Computed values

Q: What does r²SCAN give for V4Zn2CN (space group P-3m1)?
A: The unit cell volume is 93.60 Å³ and the number of formula units Z is 1.

Task: estimate the GGA-PBEsol result for CsCl-type ScCu.
Answer: unit cell volume 33.17 Å³ and number of formula units Z 1

Q: What does vdW-DF give for LiYAuIn (space group F-43m)?
A: The unit cell volume (16 atoms) is 335.3 Å³ and the volume per atom is 20.96 Å³.

Task: estimate the r²SCAN result for La3PCl3 (space group Pm-3m).
Answer: volume of the conventional unit cell 202.9 Å³ and number of atoms in the cell 7

Q: What does r²SCAN give for Ti8N5 (space group P-4m2)?
A: The conventional cell volume (Z = 1) is 150.0 Å³.

Q: What does GGA-PBEsol give for PdPtNiTe6 (space group P312)?
A: The cell volume is 210.4 Å³ and the number of atoms in the cell is 9.

Task: estimate the r²SCAN result for BaHg2F6 (space group P-31m).
Answer: unit cell volume (9 atoms) 173.2 Å³ and volume per atom 19.24 Å³

Q: What does GGA-PBEsol give for SnHf2SiO8 (space group Pm)?
A: The unit cell volume is 134.0 Å³ and the number of formula units Z is 1.

Task: estimate the GGA-PBEsol result for Ta2Cr3Ru (space group R-3m).
Answer: volume of the conventional unit cell (hexagonal axes) 248.7 Å³, number of atoms in the cell 18 and volume per atom 13.82 Å³

Task: estimate the r2SCAN+rVV10 result for Mo3Se3STe2 (space group Cm).
Answer: unit cell volume (Z = 2) 393.7 Å³ and volume per atom 21.87 Å³

Task: estimate the r²SCAN result for Co2TiSi (space group Fm-3m).
Answer: volume of the unit cell 186.2 Å³ and number of atoms in the cell 16

Q: What does r²SCAN give for LiSr2Mg2ScN4 (space group P21/c)?
A: The unit-cell volume (Z = 4) is 582.4 Å³.

Q: What does r²SCAN give for Y2Pt2Bi (space group P4/mbm)?
A: The volume of the unit cell (10 atoms) is 227.6 Å³.

Q: What does r²SCAN give for LaPtGe (space group I41md)?
A: The cell volume (Z = 4) is 276.9 Å³.

Task: estimate the DFT-LDA result for Nb6PdSn (space group Pm-3).
Answer: volume of the conventional unit cell (Z = 1) 137.0 Å³ and volume per atom 17.13 Å³

Q: What does GGA-PBEsol give for CdMg2ZnTe4 (space group Pm)?
A: The volume of the conventional unit cell is 257.3 Å³ and the number of formula units Z is 1.